| compound | space group | functional | remark | result |
|---|---|---|---|---|
| Co11PbSi4 | Pm-3m, no. 221 | DFT (PBEsol) | another spin order may be lower | net moment 12.00 μB per formula unit |
| Rb2VBr5 | I4mm, no. 107 | HSE06 hybrid DFT | another spin order may be lower | net magnetic moment 2.0 μB per formula unit |
| KNi2Te2 | I4/mmm, no. 139 | r2SCAN meta-GGA | the magnetic order is undecided | total spin moment 0.00 μB per formula unit |
| Hf2PtCu | Fm-3m, no. 225 | r2SCAN meta-GGA | - | magnetic moment 0.00 μB per formula unit |
| hexagonal GeSb4Te7 | P-3m1, no. 164 | r2SCAN+D4 | - | net magnetic moment per formula unit 0.00 μB |
| Mn2Pd3Au3 | Pmmm, no. 47 | r2SCAN meta-GGA | another spin order may be lower | total magnetic moment per formula unit 9.33 μB |
| Ti3CN2 | Immm, no. 71 | revTPSS | - | net moment per formula unit 0.00 μB |
| NiTiTe3 | R-3, no. 148 | r2SCAN meta-GGA | - | magnetic moment 0.13 μB per formula unit |
| SrGeSe2 | Pmc21 | HSE06 hybrid DFT | - | total spin moment 0.00 μB/formula unit |
| A-site-ordered perovskite YCr4Cu3O12 | - | optB88-vdW | other calculations of this phase find no net moment | magnetic moment 5.98 μB per formula unit |
| NbMnPd6 | P4/mmm, no. 123 | DFT (PBEsol) | - | total magnetic moment per formula unit 4.53 μB |
| Li2SnF6 | P42/mnm, no. 136 | DFT (PBE) | - | magnetic moment 0.00 μB/formula unit |
| Hf16Ta2CdGa4C12Bi4 | P-3m1 | r2SCAN+rVV10 | - | magnetic moment per formula unit 0.00 μB |
| Li4CrPo3O12 | P2, no. 3 | r2SCAN meta-GGA | - | magnetic moment 0.00 μB per formula unit |
| Rb2Hg3F9 | Cmmm, no. 65 | r2SCAN meta-GGA | - | total spin moment 0.00 μB per formula unit |
| CoNiGe2 | Pmm2, no. 25 | r2SCAN meta-GGA | another spin order may be lower | total spin moment 0.61 μB/formula unit |
| Ta3VPt8Ni4 | I222 | DFT (PBEsol) | - | magnetic moment per formula unit 0.23 μB |
| AlPS4 | P-42c, no. 112 | r2SCAN+rVV10 | - | total spin moment per formula unit 0.00 μB |
| Ag2SnTe2S | Cmc21, no. 36 | r2SCAN+rVV10 | - | net magnetic moment 0.00 μB per formula unit |
| SrIr2BeB | P4/mmm | DFT (PBEsol) | - | magnetic moment 0.00 μB/formula unit |
| NpH3CPO5 | P-1, no. 2 | r2SCAN+rVV10 | - | net moment 0.00 μB/formula unit |
| SbB3Se6 | P-1 | r2SCAN+rVV10 | - | magnetic moment per formula unit 0.00 μB |
| zinc-blende AlAs | F-43m | r2SCAN meta-GGA | - | net magnetic moment per formula unit 0.00 μB |
| MoRuSi | Pnma | r2SCAN meta-GGA | - | total spin moment per formula unit 0.00 μB |